## tetragonal Sr2AuAl7 [P4mm]
DFT-r2SCAN results
plasma frequency: 3.96 eV
rms Fermi velocity: 7.01 ×10⁵ m/s
resistivity times mean free path: 23.5 ×10⁻¹⁶ Ω m²
lowest plasma frequency: 2.00 eV
highest plasma frequency: 4.64 eV
resistivity times mean free path along best axis: 17.8 ×10⁻¹⁶ Ω m²

## tetragonal SrMgRuGa2 [P4/mmm]
DFT-r2SCAN results
plasma frequency: 3.07 eV
rms Fermi velocity: 5.62 ×10⁵ m/s
resistivity times mean free path: 32.8 ×10⁻¹⁶ Ω m²
lowest plasma frequency: 3.02 eV
highest plasma frequency: 3.09 eV
resistivity times mean free path along best axis: 31.6 ×10⁻¹⁶ Ω m²

## rhombohedral MnZr2TiS6 [R3]
DFT-r2SCAN results
plasma frequency: 0.71 eV
rms Fermi velocity: 1.51 ×10⁵ m/s
resistivity times mean free path: 160 ×10⁻¹⁶ Ω m²
lowest plasma frequency: 0.67 eV
highest plasma frequency: 0.73 eV
resistivity times mean free path along best axis: 156 ×10⁻¹⁶ Ω m²

## monoclinic Zn5Ga7 [C2/m]
DFT-r2SCAN results
plasma frequency: 6.94 eV
rms Fermi velocity: 10.2 ×10⁵ m/s
resistivity times mean free path: 11.2 ×10⁻¹⁶ Ω m²
lowest plasma frequency: 5.36 eV
highest plasma frequency: 8.28 eV
resistivity times mean free path along best axis: 7.89 ×10⁻¹⁶ Ω m²

## orthorhombic TiMo [Pmmn]
DFT-r2SCAN results
plasma frequency: 4.74 eV
rms Fermi velocity: 3.82 ×10⁵ m/s
resistivity times mean free path: 9.09 ×10⁻¹⁶ Ω m²
lowest plasma frequency: 2.80 eV
highest plasma frequency: 5.74 eV
resistivity times mean free path along best axis: 5.98 ×10⁻¹⁶ Ω m²

## tetragonal NiPtCu [I4mm]
DFT-r2SCAN results
plasma frequency: 6.20 eV
rms Fermi velocity: 4.62 ×10⁵ m/s
resistivity times mean free path: 7.38 ×10⁻¹⁶ Ω m²
lowest plasma frequency: 5.95 eV
highest plasma frequency: 6.32 eV
resistivity times mean free path along best axis: 6.92 ×10⁻¹⁶ Ω m²

## YRu2Al10 [Cmcm]
DFT-r2SCAN results
plasma frequency: 2.16 eV
rms Fermi velocity: 3.43 ×10⁵ m/s
resistivity times mean free path: 39.8 ×10⁻¹⁶ Ω m²
lowest plasma frequency: 2.00 eV
highest plasma frequency: 2.25 eV
resistivity times mean free path along best axis: 36.9 ×10⁻¹⁶ Ω m²

## tetragonal La5ZnGe2 [I4/mcm]
DFT-r2SCAN results
plasma frequency: 1.56 eV
rms Fermi velocity: 1.96 ×10⁵ m/s
resistivity times mean free path: 43.9 ×10⁻¹⁶ Ω m²
lowest plasma frequency: 1.47 eV
highest plasma frequency: 1.72 eV
resistivity times mean free path along best axis: 40.7 ×10⁻¹⁶ Ω m²

## tetragonal Sr4HgTl3 [I4/mmm]
DFT-r2SCAN results
plasma frequency: 4.51 eV
rms Fermi velocity: 6.61 ×10⁵ m/s
resistivity times mean free path: 17.4 ×10⁻¹⁶ Ω m²
lowest plasma frequency: 4.30 eV
highest plasma frequency: 4.90 eV
resistivity times mean free path along best axis: 15.6 ×10⁻¹⁶ Ω m²

## NdPdSn [P-62m]
DFT-r2SCAN results
plasma frequency: 2.51 eV
rms Fermi velocity: 4.14 ×10⁵ m/s
resistivity times mean free path: 33.0 ×10⁻¹⁶ Ω m²
lowest plasma frequency: 2.17 eV
highest plasma frequency: 3.09 eV
resistivity times mean free path along best axis: 21.3 ×10⁻¹⁶ Ω m²

## Sr8Pd5Au [I-4]
DFT-r2SCAN results
plasma frequency: 2.74 eV
rms Fermi velocity: 4.63 ×10⁵ m/s
resistivity times mean free path: 31.9 ×10⁻¹⁶ Ω m²
lowest plasma frequency: 2.70 eV
highest plasma frequency: 2.76 eV
resistivity times mean free path along best axis: 31.4 ×10⁻¹⁶ Ω m²

## Mn2Pd3 [I4/mmm]
DFT-r2SCAN results
plasma frequency: 3.91 eV
rms Fermi velocity: 5.58 ×10⁵ m/s
resistivity times mean free path: 19.6 ×10⁻¹⁶ Ω m²
lowest plasma frequency: 3.57 eV
highest plasma frequency: 4.07 eV
resistivity times mean free path along best axis: 17.9 ×10⁻¹⁶ Ω m²

## monoclinic Ca2ZnIn2 [C2/m]
DFT-r2SCAN results
plasma frequency: 3.77 eV
rms Fermi velocity: 5.23 ×10⁵ m/s
resistivity times mean free path: 19.3 ×10⁻¹⁶ Ω m²
lowest plasma frequency: 3.02 eV
highest plasma frequency: 4.58 eV
resistivity times mean free path along best axis: 13.3 ×10⁻¹⁶ Ω m²

## tetragonal LaRu2Zn2C [P4/mmm]
DFT-r2SCAN results
plasma frequency: 3.85 eV
rms Fermi velocity: 4.39 ×10⁵ m/s
resistivity times mean free path: 15.4 ×10⁻¹⁶ Ω m²
lowest plasma frequency: 3.09 eV
highest plasma frequency: 4.17 eV
resistivity times mean free path along best axis: 12.8 ×10⁻¹⁶ Ω m²

## orthorhombic ZrIrB4 [Pbam]
DFT-r2SCAN results
plasma frequency: 3.10 eV
rms Fermi velocity: 3.22 ×10⁵ m/s
resistivity times mean free path: 18.8 ×10⁻¹⁶ Ω m²
lowest plasma frequency: 2.91 eV
highest plasma frequency: 3.33 eV
resistivity times mean free path along best axis: 15.8 ×10⁻¹⁶ Ω m²

## triclinic Ba2CuIr3O12 [P-1]
r2SCAN+U results
plasma frequency: 1.49 eV
rms Fermi velocity: 1.92 ×10⁵ m/s
resistivity times mean free path: 47.0 ×10⁻¹⁶ Ω m²
lowest plasma frequency: 0.98 eV
highest plasma frequency: 1.77 eV
resistivity times mean free path along best axis: 33.7 ×10⁻¹⁶ Ω m²

## tetragonal LuNi2Si2 [I4/mmm]
DFT-r2SCAN results
plasma frequency: 5.16 eV
rms Fermi velocity: 4.79 ×10⁵ m/s
resistivity times mean free path: 9.76 ×10⁻¹⁶ Ω m²
lowest plasma frequency: 4.64 eV
highest plasma frequency: 6.06 eV
resistivity times mean free path along best axis: 7.47 ×10⁻¹⁶ Ω m²

## tetragonal MoCr2Pt9 [P4/mmm]
DFT-r2SCAN results
plasma frequency: 3.90 eV
rms Fermi velocity: 2.97 ×10⁵ m/s
resistivity times mean free path: 11.0 ×10⁻¹⁶ Ω m²
lowest plasma frequency: 3.16 eV
highest plasma frequency: 4.22 eV
resistivity times mean free path along best axis: 9.67 ×10⁻¹⁶ Ω m²

## PtCuIn [P4/nmm]
DFT-r2SCAN results
plasma frequency: 6.72 eV
rms Fermi velocity: 8.88 ×10⁵ m/s
resistivity times mean free path: 10.2 ×10⁻¹⁶ Ω m²
lowest plasma frequency: 6.19 eV
highest plasma frequency: 6.97 eV
resistivity times mean free path along best axis: 9.76 ×10⁻¹⁶ Ω m²

## orthorhombic Sc6Rh5Sn [Immm]
DFT-r2SCAN results
plasma frequency: 3.67 eV
rms Fermi velocity: 4.89 ×10⁵ m/s
resistivity times mean free path: 18.8 ×10⁻¹⁶ Ω m²
lowest plasma frequency: 3.62 eV
highest plasma frequency: 3.71 eV
resistivity times mean free path along best axis: 18.3 ×10⁻¹⁶ Ω m²

## tetragonal ordered Mg0.5Zn0.5Pd3 [P4/mmm]
DFT-r2SCAN results
plasma frequency: 5.47 eV
rms Fermi velocity: 4.09 ×10⁵ m/s
resistivity times mean free path: 8.17 ×10⁻¹⁶ Ω m²
lowest plasma frequency: 5.32 eV
highest plasma frequency: 5.55 eV
resistivity times mean free path along best axis: 8.02 ×10⁻¹⁶ Ω m²

## cubic Sc2MgRh [Fm-3m]
DFT-r2SCAN results
plasma frequency: 4.13 eV
rms Fermi velocity: 3.97 ×10⁵ m/s
resistivity times mean free path: 11.9 ×10⁻¹⁶ Ω m²

## tetragonal TlMnSeF2 [P4/mmm]
DFT-r2SCAN results
plasma frequency: 5.16 eV
rms Fermi velocity: 9.51 ×10⁵ m/s
resistivity times mean free path: 19.1 ×10⁻¹⁶ Ω m²
lowest plasma frequency: 0.16 eV
highest plasma frequency: 6.32 eV
resistivity times mean free path along best axis: 12.7 ×10⁻¹⁶ Ω m²

## monoclinic NiRu3As8 [P2/m]
DFT-r2SCAN results
plasma frequency: 2.41 eV
rms Fermi velocity: 3.09 ×10⁵ m/s
resistivity times mean free path: 31.6 ×10⁻¹⁶ Ω m²
lowest plasma frequency: 1.60 eV
highest plasma frequency: 3.22 eV
resistivity times mean free path along best axis: 21.9 ×10⁻¹⁶ Ω m²

## cubic ordered Ga0.875Al0.125 [Fm-3m]
DFT-r2SCAN results
plasma frequency: 11.23 eV
rms Fermi velocity: 14.9 ×10⁵ m/s
resistivity times mean free path: 6.13 ×10⁻¹⁶ Ω m²

## rhombohedral SrAg9Bi2 [R-3m]
DFT-r2SCAN results
plasma frequency: 4.11 eV
rms Fermi velocity: 5.73 ×10⁵ m/s
resistivity times mean free path: 17.9 ×10⁻¹⁶ Ω m²
lowest plasma frequency: 3.63 eV
highest plasma frequency: 4.32 eV
resistivity times mean free path along best axis: 16.4 ×10⁻¹⁶ Ω m²

## orthorhombic CaMg6Al [Amm2]
DFT-r2SCAN results
plasma frequency: 4.98 eV
rms Fermi velocity: 7.23 ×10⁵ m/s
resistivity times mean free path: 15.2 ×10⁻¹⁶ Ω m²
lowest plasma frequency: 4.62 eV
highest plasma frequency: 5.58 eV
resistivity times mean free path along best axis: 12.9 ×10⁻¹⁶ Ω m²

## tetragonal Zr4CuAu [P4/mmm]
DFT-r2SCAN results
plasma frequency: 3.28 eV
rms Fermi velocity: 3.73 ×10⁵ m/s
resistivity times mean free path: 18.9 ×10⁻¹⁶ Ω m²
lowest plasma frequency: 2.94 eV
highest plasma frequency: 3.43 eV
resistivity times mean free path along best axis: 16.5 ×10⁻¹⁶ Ω m²

## BaCuGe [P213]
DFT-r2SCAN results
plasma frequency: 1.84 eV
rms Fermi velocity: 2.82 ×10⁵ m/s
resistivity times mean free path: 44.3 ×10⁻¹⁶ Ω m²

## YMn4P2 [P42/mnm]
DFT-r2SCAN results
plasma frequency: 1.98 eV
rms Fermi velocity: 1.85 ×10⁵ m/s
resistivity times mean free path: 25.3 ×10⁻¹⁶ Ω m²
lowest plasma frequency: 1.78 eV
highest plasma frequency: 2.07 eV
resistivity times mean free path along best axis: 22.8 ×10⁻¹⁶ Ω m²

## orthorhombic Y4C2F [Imma]
DFT-r2SCAN results
plasma frequency: 2.85 eV
rms Fermi velocity: 3.82 ×10⁵ m/s
resistivity times mean free path: 23.8 ×10⁻¹⁶ Ω m²
lowest plasma frequency: 2.57 eV
highest plasma frequency: 3.31 eV
resistivity times mean free path along best axis: 17.6 ×10⁻¹⁶ Ω m²

## Tm2Au [Pnma]
DFT-r2SCAN results
plasma frequency: 2.35 eV
rms Fermi velocity: 2.69 ×10⁵ m/s
resistivity times mean free path: 27.1 ×10⁻¹⁶ Ω m²
lowest plasma frequency: 2.18 eV
highest plasma frequency: 2.65 eV
resistivity times mean free path along best axis: 23.3 ×10⁻¹⁶ Ω m²